DFT results

Formula & Space group & Theory & Remark & Result \\
\hline
tetragonal RuCoSc$_{2}$ & P4/mmm & r2SCAN meta-GGA & - & elastic constant (C11) 227 GPa; elastic constant (C12) 62.2 GPa; elastic constant (C13) 65.6 GPa; elastic constant (C33) 227 GPa; elastic constant (C44) 48.7 GPa; elastic constant (C66) 53.0 GPa \\
triclinic C$_{14}$H$_{12}$O$_{5}$ & P$\bar{1}$ & r2SCAN+rVV10 & - & elastic constant (C11) 21.7 GPa; elastic constant (C12) 13.5 GPa; elastic constant (C13) 6.2 GPa; elastic constant (C22) 28.7 GPa; elastic constant (C23) 9.9 GPa; elastic constant (C33) 16.8 GPa \\
triclinic Cu$_{2}$MnAs$_{2}$O$_{8}$ & P$\bar{1}$ & r2SCAN+U & - & elastic constant (C44) 46.5 GPa; elastic constant (C55) 33.2 GPa; elastic constant (C66) 52.6 GPa; elastic constant (C14) -1.2 GPa; elastic constant (C15) 28.6 GPa; elastic constant (C16) 10.9 GPa \\
monoclinic WTa$_{4}$Ti & C2/m & r2SCAN meta-GGA & - & elastic constant (C11) 325 GPa; elastic constant (C12) 135 GPa; elastic constant (C13) 138 GPa; elastic constant (C22) 299 GPa; elastic constant (C23) 166 GPa; elastic constant (C33) 280 GPa \\
monoclinic Ba$_{7}$As$_{4}$O & C2/m & r2SCAN+rVV10 & - & elastic constant (C44) 25.8 GPa; elastic constant (C55) 11.8 GPa; elastic constant (C66) 10.7 GPa; elastic constant (C15) 8.9 GPa; elastic constant (C25) -1.6 GPa; elastic constant (C35) 0.8 GPa \\
rhombohedral AlAgSe$_{2}$ & R$\bar{3}$m & r2SCAN meta-GGA & - & elastic constant (C11) 95.3 GPa; elastic constant (C12) 29.0 GPa; elastic constant (C13) 30.4 GPa; elastic constant (C33) 228 GPa; elastic constant (C44) 1.6 GPa; elastic constant (C14) 5.3 GPa \\
tetragonal Al$_{4}$CuPt$_{3}$Ca$_{2}$ & P$\bar{4}$m2 & r2SCAN meta-GGA & - & elastic constant (C11) 137 GPa; elastic constant (C12) 71.5 GPa; elastic constant (C13) 101 GPa; elastic constant (C33) 141 GPa; elastic constant (C44) 23.7 GPa; elastic constant (C66) 22.0 GPa \\
CaZnGa2 & Cmcm & r2SCAN meta-GGA & - & elastic constant (C11) 94.4 GPa; elastic constant (C12) 42.4 GPa; elastic constant (C13) 52.3 GPa; elastic constant (C22) 109 GPa; elastic constant (C23) 9.0 GPa; elastic constant (C33) 123 GPa \\
orthorhombic Al$_{2}$Y$_{3}$Si$_{2}$ & Immm & r2SCAN meta-GGA & - & elastic constant (C44) 56.1 GPa; elastic constant (C55) 61.9 GPa; elastic constant (C66) 79.9 GPa \\
SnGe7 & P-43m & r2SCAN meta-GGA & - & elastic constant (C11) 112 GPa; elastic constant (C12) 41.5 GPa; elastic constant (C44) 58.8 GPa \\
hexagonal CmCl$_{3}$ & P6$_{3}$/m & r2SCAN meta-GGA & - & elastic constant (C11) 54.4 GPa; elastic constant (C12) 20.4 GPa; elastic constant (C13) 38.0 GPa; elastic constant (C33) 75.8 GPa; elastic constant (C44) 31.8 GPa \\
triclinic C$_{12}$H$_{10}$I$_{3}$N$_{2}$Sb & P$\bar{1}$ & r2SCAN+rVV10 & - & elastic constant (C44) 4.7 GPa; elastic constant (C55) 3.0 GPa; elastic constant (C66) 30.9 GPa; elastic constant (C14) -0.4 GPa; elastic constant (C15) -0.6 GPa; elastic constant (C16) 28.0 GPa \\
orthorhombic Al$_{3}$NiSr & Pnma & r2SCAN meta-GGA & - & elastic constant (C44) 65.1 GPa; elastic constant (C55) 37.5 GPa; elastic constant (C66) 46.9 GPa \\
hexagonal SnCuTb$_{3}$S$_{7}$ & P6$_{3}$ & r2SCAN meta-GGA & - & elastic constant (C11) 117 GPa; elastic constant (C12) 41.3 GPa; elastic constant (C13) 49.7 GPa; elastic constant (C33) 76.9 GPa; elastic constant (C44) 32.4 GPa \\
monoclinic Ba$_{2}$YbB$_{2}$O$_{6}$Cl & P2$_{1}$/m & r2SCAN meta-GGA & - & elastic constant (C46) -18.3 GPa \\
SrP2O6 & P21/c & r2SCAN meta-GGA & - & elastic constant (C46) 1.4 GPa \\
orthorhombic AlGa$_{2}$Mn$_{3}$ & Cmmm & r2SCAN meta-GGA & - & elastic constant (C11) 187 GPa; elastic constant (C12) 54.4 GPa; elastic constant (C13) 71.9 GPa; elastic constant (C22) 187 GPa; elastic constant (C23) 71.2 GPa; elastic constant (C33) 138 GPa \\
cubic Rh$_{7}$Te & Fm$\bar{3}$m & r2SCAN meta-GGA & - & elastic constant (C11) 369 GPa; elastic constant (C12) 188 GPa; elastic constant (C44) 143 GPa \\
monoclinic C$_{4}$H$_{12}$AgNS$_{5}$ & Cc & r2SCAN+rVV10 & - & elastic constant (C44) 6.1 GPa; elastic constant (C55) 6.7 GPa; elastic constant (C66) 3.7 GPa; elastic constant (C15) 0.1 GPa; elastic constant (C25) 0.5 GPa; elastic constant (C35) 1.1 GPa \\
orthorhombic Al$_{9}$Ti$_{2}$Y$_{3}$ & Immm & r2SCAN meta-GGA & - & elastic constant (C11) 170 GPa; elastic constant (C12) 64.4 GPa; elastic constant (C13) 47.3 GPa; elastic constant (C22) 136 GPa; elastic constant (C23) 52.6 GPa; elastic constant (C33) 151 GPa \\
orthorhombic IrVP & Pnma & r2SCAN meta-GGA & - & elastic constant (C44) 108 GPa; elastic constant (C55) 135 GPa; elastic constant (C66) 103 GPa \\
triclinic Zr$_{7}$O$_{8}$N$_{4}$ & P1 & r2SCAN meta-GGA & - & elastic constant (C11) 321 GPa; elastic constant (C12) 167 GPa; elastic constant (C13) 167 GPa; elastic constant (C22) 324 GPa; elastic constant (C23) 155 GPa; elastic constant (C33) 318 GPa \\
BaPd2SnBi & P21/m & r2SCAN+rVV10 & - & elastic constant (C46) -13.1 GPa \\
monoclinic SnFe$_{2}$CrC & C2/m & r2SCAN meta-GGA & - & elastic constant (C44) 55.8 GPa; elastic constant (C55) 70.0 GPa; elastic constant (C66) 85.1 GPa; elastic constant (C15) 3.1 GPa; elastic constant (C25) 5.2 GPa; elastic constant (C35) -1.3 GPa \\
monoclinic BaP$_{2}$S$_{6}$ & C2/c & r2SCAN+rVV10 & elastically unstable & elastic constant (C11) 49.2 GPa; elastic constant (C12) 15.3 GPa; elastic constant (C13) 8.4 GPa; elastic constant (C22) 44.1 GPa; elastic constant (C23) 21.4 GPa; elastic constant (C33) 65.1 GPa \\
cubic InAg$_{2}$Tm & Fm$\bar{3}$m & r2SCAN meta-GGA & - & elastic constant (C11) 105 GPa; elastic constant (C12) 83.4 GPa; elastic constant (C44) 51.9 GPa \\
monoclinic TiPd$_{2}$Te$_{3}$ & P2$_{1}$/m & r2SCAN+rVV10 & - & elastic constant (C46) -8.3 GPa \\
hexagonal Pd$_{5}$Mn & P$\bar{6}$2m & r2SCAN meta-GGA & - & elastic constant (C11) 242 GPa; elastic constant (C12) 141 GPa; elastic constant (C13) 121 GPa; elastic constant (C33) 265 GPa; elastic constant (C44) 44.3 GPa \\
Fe4O5 & Cmcm & r2SCAN+U & - & elastic constant (C44) 66.3 GPa; elastic constant (C55) 27.5 GPa; elastic constant (C66) 79.9 GPa \\
orthorhombic ZnEuCsSe$_{3}$ & Cmcm & r2SCAN+rVV10 & - & elastic constant (C44) 7.1 GPa; elastic constant (C55) 19.9 GPa; elastic constant (C66) 17.0 GPa \\
monoclinic Cu2SiS3 & Cc & r2SCAN meta-GGA & - & elastic constant (C44) 34.9 GPa; elastic constant (C55) 32.8 GPa; elastic constant (C66) 42.8 GPa; elastic constant (C15) -12.6 GPa; elastic constant (C25) 14.4 GPa; elastic constant (C35) 1.1 GPa \\
TaNiB3 & Cmcm & r2SCAN meta-GGA & - & elastic constant (C44) 73.1 GPa; elastic constant (C55) 202 GPa; elastic constant (C66) 51.8 GPa \\